{"compound": "Na3CrPu2Se6", "space_group": "C2/m", "method": "r2SCAN", "electric field gradient Vzz at Cr [×10²¹ V/m²]": -0.65, "EFG asymmetry parameter η at the Cr site": 0.76, "Cr quadrupolar coupling constant CQ (absolute value) [MHz]": 2.37, "highest nuclear quadrupole resonance frequency of chromium [MHz]": 1.29}
{"compound": "ordered Sr₀.₅Ca₁.₅Si", "space_group": "Pmc2₁, #26", "method": "r2SCAN", "electric field gradient Vzz at Sr [×10²¹ V/m²]": 3.32, "EFG asymmetry parameter η at the Sr site": 0.41, "Sr quadrupolar coupling constant CQ (absolute value) [MHz]": 24.5, "highest nuclear quadrupole resonance frequency of strontium [MHz]": 4.03}
{"compound": "RbPbBi", "space_group": "Imm2", "method": "r2SCAN+rVV10", "electric field gradient Vzz at Pb [×10²¹ V/m²]": -31.0, "EFG asymmetry parameter η at the Pb site": 0.48, "electric field gradient Vzz at Bi [×10²¹ V/m²]": 59.7, "EFG asymmetry parameter η at the Bi site": 0.47, "Bi quadrupolar coupling constant CQ (absolute value) [MHz]": 609, "highest nuclear quadrupole resonance frequency of bismuth [MHz]": 99.7}
{"compound": "Be₂₂Tc", "space_group": "Fd3̄m, #227", "method": "r2SCAN", "electric field gradient Vzz at Tc [×10²¹ V/m²]": 0.00}
{"compound": "Pt₃Pd₂Rh₂", "space_group": "C2/m, #12", "method": "r2SCAN", "electric field gradient Vzz at Rh [×10²¹ V/m²]": -0.84, "EFG asymmetry parameter η at the Rh site": 0.69, "EFG asymmetry parameter η at the Pd site": 0.99, "Pd quadrupolar coupling constant CQ (absolute value) [MHz]": 8.69, "highest nuclear quadrupole resonance frequency of palladium [MHz]": 2.30}
{"compound": "Ga₂CoTa", "space_group": "P4/mmm, #123", "method": "r2SCAN", "electric field gradient Vzz at Ta [×10²¹ V/m²]": 14.1, "EFG asymmetry parameter η at the Ta site": 0.00, "Ta quadrupolar coupling constant CQ (absolute value) [MHz]": 1081, "highest nuclear quadrupole resonance frequency of tantalum [MHz]": 232, "electric field gradient Vzz at Co [×10²¹ V/m²]": 1.30, "EFG asymmetry parameter η at the Co site": 0.00}
{"compound": "Ba2BiZnO6", "space_group": "Fm-3m", "method": "r2SCAN", "electric field gradient Vzz at Ba [×10²¹ V/m²]": 0.00, "electric field gradient Vzz at Bi [×10²¹ V/m²]": 0.00, "electric field gradient Vzz at Zn [×10²¹ V/m²]": 0.00, "electric field gradient Vzz at O [×10²¹ V/m²]": 13.4, "EFG asymmetry parameter η at the O site": 0.00, "O quadrupolar coupling constant CQ (absolute value) [MHz]": 8.31}
{"compound": "Pd₂RhTi₂", "space_group": "Cmcm, #63", "method": "r2SCAN", "electric field gradient Vzz at Pd [×10²¹ V/m²]": -7.92, "EFG asymmetry parameter η at the Pd site": 0.00, "Pd quadrupolar coupling constant CQ (absolute value) [MHz]": 126, "highest nuclear quadrupole resonance frequency of palladium [MHz]": 37.9}
{"compound": "RbGeTaSe5", "space_group": "P-1", "method": "r2SCAN+rVV10", "electric field gradient Vzz at Rb [×10²¹ V/m²]": 2.54, "EFG asymmetry parameter η at the Rb site": 0.16, "Rb quadrupolar coupling constant CQ (absolute value) [MHz]": 8.19, "highest nuclear quadrupole resonance frequency of rubidium [MHz]": 4.11, "electric field gradient Vzz at Ge [×10²¹ V/m²]": 4.06, "EFG asymmetry parameter η at the Ge site": 0.69}
{"compound": "TiHgTeO₆", "space_group": "P3̄1c, #163", "method": "r2SCAN", "electric field gradient Vzz at O [×10²¹ V/m²]": 9.17, "EFG asymmetry parameter η at the O site": 0.68, "O quadrupolar coupling constant CQ (absolute value) [MHz]": 5.68, "highest nuclear quadrupole resonance frequency of oxygen [MHz]": 1.58}
{"compound": "silver chromium diselenide (AgCrSe₂)", "space_group": "R3m, #160", "method": "r2SCAN", "electric field gradient Vzz at Ag [×10²¹ V/m²]": -9.87, "EFG asymmetry parameter η at the Ag site": 0.00, "electric field gradient Vzz at Cr [×10²¹ V/m²]": 1.00, "EFG asymmetry parameter η at the Cr site": 0.00, "Cr quadrupolar coupling constant CQ (absolute value) [MHz]": 3.64, "highest nuclear quadrupole resonance frequency of chromium [MHz]": 1.82}
{"compound": "InZrSc₂N", "space_group": "P4/mmm, #123", "method": "r2SCAN", "electric field gradient Vzz at N [×10²¹ V/m²]": -0.76, "EFG asymmetry parameter η at the N site": 0.00, "N quadrupolar coupling constant CQ (absolute value) [MHz]": 0.374, "highest nuclear quadrupole resonance frequency of nitrogen [MHz]": 0.281}